Computed values

According to r2SCAN+U, Cs₂RbMo₃F₁₂ (space group R3̄m, no. 166) has an energy above hull of 8 meV/atom and a density of 4.22 g/cm³. According to r2SCAN+rVV10, Rb₂Ag₂ThS₄ (space group C2/m, no. 12) has an energy above hull of 0.0 meV/atom, a cohesive energy of 4.34 eV/atom, a density of 5.31 g/cm³ and a formation energy with spin-orbit coupling of -1.378 eV/atom. At the r2SCAN+U level, KYbFeO₃ (space group Cmcm, no. 63) shows an energy above hull of 154 meV/atom and a density of 5.29 g/cm³. At the r2SCAN level, alpha-Y₂NCl₃ shows an energy above hull of 0.0 meV/atom, a cohesive energy of 5.28 eV/atom and a density of 3.77 g/cm³. According to r2SCAN, La₂YScO₆ (space group P2₁/c, no. 14) has an energy above hull of 21 meV/atom, a cohesive energy of 7.09 eV/atom and a density of 5.90 g/cm³. According to r2SCAN, KTcF6 (space group Fm-3m) has an energy above hull of 25 meV/atom, a cohesive energy of 4.12 eV/atom and a density of 2.27 g/cm³. At the r2SCAN+rVV10 level, Cs₆CaS₄ (space group P6₃mc, no. 186) shows an energy above hull of 3 meV/atom, a cohesive energy of 3.24 eV/atom and a density of 3.72 g/cm³. At the r2SCAN+U+rVV10 level, Cs2WBr2F4 (space group I4/mmm) shows an energy above hull of 0.0 meV/atom and a density of 5.11 g/cm³. At the r2SCAN level, LiCd2GaO4 (space group I-4) shows an energy above hull of 64 meV/atom, a cohesive energy of 3.91 eV/atom and a density of 5.74 g/cm³. At the r2SCAN+rVV10 level, SiAs₄Te₇ (space group P3̄m1, no. 164) shows an energy above hull of 73 meV/atom, a cohesive energy of 2.84 eV/atom, a density of 6.17 g/cm³ and a formation energy with spin-orbit coupling of 0.048 eV/atom. According to r2SCAN+U, Mg₂Ni₃O₈ (space group P6₃mc, no. 186) has an energy above hull of 115 meV/atom and a density of 4.63 g/cm³. According to r2SCAN+U+rVV10, NH4V(NH3)O(PO4) (space group P21) has an energy above hull of 0.0 meV/atom and a density of 2.40 g/cm³.